Simulation summary

| crystal | symmetry | method | result |
|---|---|---|---|
| SnMnTi | P63/mmc | r²SCAN | PDOS(EF) of titanium 3d orbitals per eV per atom of Ti 0.88; PDOS(EF) of manganese 3d orbitals per eV per atom of Mn 0.50; PDOS(EF) of tin 5s orbitals per eV per atom of Sn 0.023; PDOS(EF) of tin 5p orbitals per eV per atom of Sn 0.24 |
| Sc2Co2Ge | C2/c | r²SCAN | PDOS(EF) of scandium 3d orbitals per eV per atom of Sc 0.38; PDOS(EF) of cobalt 3d orbitals per eV per atom of Co 0.34; PDOS(EF) of germanium 4s orbitals per eV per atom of Ge 0.014; PDOS(EF) of germanium 4p orbitals per eV per atom of Ge 0.20 |
| Sc3ZnN | R-3c | r²SCAN | PDOS(EF) of scandium 3d orbitals per eV per atom of Sc 0.13; PDOS(EF) of zinc 3d orbitals per eV per atom of Zn 0.005; PDOS(EF) of nitrogen 2p orbitals per eV per atom of N 0.003 |
| Pd2FeZr6 | P-62m | r²SCAN | PDOS(EF) of zirconium 4d orbitals per eV per atom of Zr 1.13; PDOS(EF) of iron 3d orbitals per eV per atom of Fe 0.74; PDOS(EF) of palladium 4d orbitals per eV per atom of Pd 0.27 |
| Hf27P16 | Immm | r²SCAN | PDOS(EF) of hafnium 5d orbitals per eV per atom of Hf 0.56; PDOS(EF) of phosphorus 3p orbitals per eV per atom of P 0.064 |
| Al6Cu2Ni | Immm | r²SCAN | PDOS(EF) of nickel 3d orbitals per eV per atom of Ni 0.29; PDOS(EF) of copper 3d orbitals per eV per atom of Cu 0.057; PDOS(EF) of aluminum 3p orbitals per eV per atom of Al 0.33 |
| Al7Cu4Mg3 | C2/m | r²SCAN | PDOS(EF) of copper 3d orbitals per eV per atom of Cu 0.065; PDOS(EF) of aluminum 3p orbitals per eV per atom of Al 0.30 |
| Ir2Rh4La9 | P-3c1 | r²SCAN | PDOS(EF) of lanthanum 5d orbitals per eV per atom of La 0.48; PDOS(EF) of lanthanum 4f orbitals per eV per atom of La 0.052; PDOS(EF) of rhodium 4d orbitals per eV per atom of Rh 0.13; PDOS(EF) of iridium 5d orbitals per eV per atom of Ir 0.12 |
| HfRh2Ge | I4/mmm | r²SCAN | PDOS(EF) of rhodium 4d orbitals per eV per atom of Rh 0.21; PDOS(EF) of hafnium 5d orbitals per eV per atom of Hf 0.20; PDOS(EF) of germanium 4s orbitals per eV per atom of Ge 0.007; PDOS(EF) of germanium 4p orbitals per eV per atom of Ge 0.16 |
| SrIr2SiAs | I4mm | r²SCAN | PDOS(EF) of strontium 4d orbitals per eV per atom of Sr 0.31; PDOS(EF) of iridium 5d orbitals per eV per atom of Ir 0.26; PDOS(EF) of silicon 3p orbitals per eV per atom of Si 0.13; PDOS(EF) of arsenic 4s orbitals per eV per atom of As 0.018; PDOS(EF) of arsenic 4p orbitals per eV per atom of As 0.23 |
| Ti8ON4 | P-4m2 | r²SCAN | PDOS(EF) of titanium 3d orbitals per eV per atom of Ti 0.87; PDOS(EF) of oxygen 2p orbitals per eV per atom of O 0.068; PDOS(EF) of nitrogen 2p orbitals per eV per atom of N 0.090 |
| NiMg2 | I4/mmm | r²SCAN | PDOS(EF) of nickel 3d orbitals per eV per atom of Ni 0.51 |
| Ga5Co3Mg2 | C2/c | r²SCAN | PDOS(EF) of cobalt 3d orbitals per eV per atom of Co 0.73; PDOS(EF) of gallium 4s orbitals per eV per atom of Ga 0.037; PDOS(EF) of gallium 4p orbitals per eV per atom of Ga 0.21 |
| TiMn2Li3Se6 | C2/m | r²SCAN | PDOS(EF) of manganese 3d orbitals per eV per atom of Mn 0.41; PDOS(EF) of titanium 3d orbitals per eV per atom of Ti 0.44; PDOS(EF) of selenium 4p orbitals per eV per atom of Se 0.42 |
| Al5Fe6V | C2/m | r²SCAN | PDOS(EF) of vanadium 3d orbitals per eV per atom of V 0.55; PDOS(EF) of iron 3d orbitals per eV per atom of Fe 0.60; PDOS(EF) of aluminum 3p orbitals per eV per atom of Al 0.097 |
| InAg7F12 | R-3 | r²SCAN | PDOS(EF) of silver 4d orbitals per eV per atom of Ag 0.72; PDOS(EF) of indium 5s orbitals per eV per atom of In 0.003; PDOS(EF) of indium 5p orbitals per eV per atom of In 0.009; PDOS(EF) of fluorine 2p orbitals per eV per atom of F 0.20 |
| Ba4Mg3 | I4/mmm | r²SCAN | PDOS(EF) of barium 5d orbitals per eV per atom of Ba 1.00 |
| SrAg2Sn2 | C2/m | r²SCAN | PDOS(EF) of strontium 4d orbitals per eV per atom of Sr 0.29; PDOS(EF) of silver 4d orbitals per eV per atom of Ag 0.066; PDOS(EF) of tin 5s orbitals per eV per atom of Sn 0.043; PDOS(EF) of tin 5p orbitals per eV per atom of Sn 0.47 |
| YAgPd6O8 | Pm-3 | r²SCAN | PDOS(EF) of silver 4d orbitals per eV per atom of Ag 0.005; PDOS(EF) of yttrium 4d orbitals per eV per atom of Y 0.003; PDOS(EF) of palladium 4d orbitals per eV per atom of Pd 0.31; PDOS(EF) of oxygen 2p orbitals per eV per atom of O 0.058 |
| ReFrBr6 | C2/c | r²SCAN+rVV10 | PDOS(EF) of rhenium 5d orbitals per eV per atom of Re 1.88; PDOS(EF) of bromine 4p orbitals per eV per atom of Br 0.40 |
| YLa3 | Cmmm | r²SCAN | PDOS(EF) of lanthanum 5d orbitals per eV per atom of La 1.25; PDOS(EF) of lanthanum 4f orbitals per eV per atom of La 0.15; PDOS(EF) of yttrium 4d orbitals per eV per atom of Y 1.31 |
| Pt5RhNb6 | Immm | r²SCAN | PDOS(EF) of niobium 4d orbitals per eV per atom of Nb 0.74; PDOS(EF) of rhodium 4d orbitals per eV per atom of Rh 0.38; PDOS(EF) of platinum 5d orbitals per eV per atom of Pt 0.24 |
| Fe5NiRh6 | Cmmm | r²SCAN | PDOS(EF) of iron 3d orbitals per eV per atom of Fe 0.53; PDOS(EF) of nickel 3d orbitals per eV per atom of Ni 1.74; PDOS(EF) of rhodium 4d orbitals per eV per atom of Rh 0.22 |
| AlZn2ZrHf | Amm2 | r²SCAN | PDOS(EF) of hafnium 5d orbitals per eV per atom of Hf 0.74; PDOS(EF) of zirconium 4d orbitals per eV per atom of Zr 0.81; PDOS(EF) of zinc 3d orbitals per eV per atom of Zn 0.017; PDOS(EF) of aluminum 3p orbitals per eV per atom of Al 0.17 |
| La2Pt2Ga | Cmmm | r²SCAN | PDOS(EF) of lanthanum 5d orbitals per eV per atom of La 0.83; PDOS(EF) of lanthanum 4f orbitals per eV per atom of La 0.087; PDOS(EF) of platinum 5d orbitals per eV per atom of Pt 0.15; PDOS(EF) of gallium 4s orbitals per eV per atom of Ga 0.021; PDOS(EF) of gallium 4p orbitals per eV per atom of Ga 0.58 |
| AgSr | Pnma | r²SCAN | PDOS(EF) of strontium 4d orbitals per eV per atom of Sr 0.66; PDOS(EF) of silver 4d orbitals per eV per atom of Ag 0.027 |
| Zn8Ag3Y3 | Immm | r²SCAN | PDOS(EF) of yttrium 4d orbitals per eV per atom of Y 1.22; PDOS(EF) of silver 4d orbitals per eV per atom of Ag 0.047; PDOS(EF) of zinc 3d orbitals per eV per atom of Zn 0.009 |
| ordered Ta0.75Nb0.25V2 | P3m1 | r²SCAN | PDOS(EF) of tantalum 5d orbitals per eV per atom of Ta 0.45; PDOS(EF) of niobium 4d orbitals per eV per atom of Nb 0.37; PDOS(EF) of vanadium 3d orbitals per eV per atom of V 0.77 |
| Rh9Y2B6 | P6/mmm | r²SCAN | PDOS(EF) of yttrium 4d orbitals per eV per atom of Y 0.23; PDOS(EF) of rhodium 4d orbitals per eV per atom of Rh 0.17; PDOS(EF) of boron 2p orbitals per eV per atom of B 0.098 |
| Ni3CaGe2 | P63/mmc | r²SCAN | PDOS(EF) of calcium 3d orbitals per eV per atom of Ca 0.27; PDOS(EF) of nickel 3d orbitals per eV per atom of Ni 0.54; PDOS(EF) of germanium 4s orbitals per eV per atom of Ge 0.037; PDOS(EF) of germanium 4p orbitals per eV per atom of Ge 0.29 |
| Al3Nb4Y2N3 | C2/c | r²SCAN | PDOS(EF) of yttrium 4d orbitals per eV per atom of Y 0.57; PDOS(EF) of niobium 4d orbitals per eV per atom of Nb 0.80; PDOS(EF) of aluminum 3p orbitals per eV per atom of Al 0.18; PDOS(EF) of nitrogen 2p orbitals per eV per atom of N 0.098 |
| Ba3Pd4In7 | C2/m | r²SCAN | PDOS(EF) of barium 5d orbitals per eV per atom of Ba 0.44; PDOS(EF) of palladium 4d orbitals per eV per atom of Pd 0.19; PDOS(EF) of indium 5s orbitals per eV per atom of In 0.047; PDOS(EF) of indium 5p orbitals per eV per atom of In 0.48 |